## SrBa2PbTeSe3 [Pm, #6]
HSE06 results
average Ba-site bond length (6 nearest neighbors): 3.328 Å